{"formula": "CaY2ZrO6", "sg": "R3, #146", "xc": "r2SCAN", "electron Fröhlich parameter α_e": 2.39, "electron polaron binding energy [meV]": 188, "⟨ħω_LO⟩ [meV]": 76}
{"formula": "Sr2Ca2Sb2O", "sg": "I4/mmm, #139", "case": "T/K = 600", "xc": "r2SCAN+rVV10", "median v_g of heat-carrying phonons along the direction of lowest κ [km/s]": 1.7, "median lifetime of heat-carrying phonons along the direction of lowest thermal conductivity [ps]": 8.0}
{"formula": "PtS2", "sg": "Fd-3m, #227", "case": "T/K = 300", "xc": "r2SCAN", "third- to second-order force ratio F_3/F_2 in percent at classical thermal displacements": 13, "percent of heat-carrying phonon scattering due to four-phonon processes": 4, "percentage of lattice thermal conductivity from wave-like tunnelling": 1}
{"formula": "InAlBi2", "sg": "P4/nmm", "xc": "r2SCAN+rVV10", "magnetic moment [μB/atom]": 0.00}
{"formula": "La2WO6", "sg": "P212121, #19", "case": "T/K = 300", "xc": "r2SCAN", "lattice thermal conductivity (k_L) [W m-1 K-1]": 2.3, "monoisotopic lattice thermal conductivity [W m-1 K-1]": 2.3, "lattice thermal conductivity at a grain size of 100 nm [W m-1 K-1]": 1.7, "phonon thermal diffusivity D_ph [mm²/s]": 1.1, "constant-volume heat capacity [MJ/(m³ K)]": 2.21, "heat-capacity-weighted anharmonic linewidth-to-frequency ratio in percent": 2.7}
{"formula": "Ti3NiIr2In2Ga", "sg": "Amm2, #38", "xc": "r2SCAN", "Fermi-level DOS projected onto Ga 4p orbitals (per eV per Ga atom)": 0.11}
{"formula": "U3O7S", "sg": "Pm, #6", "xc": "r2SCAN+U", "energy above the convex hull [meV/atom]": 155, "density ρ [g cm⁻³]": 7.95}
{"formula": "CuCdGaS3", "sg": "Cm, #8", "xc": "r2SCAN+rVV10", "volume [Å^3/atom]": 20.4}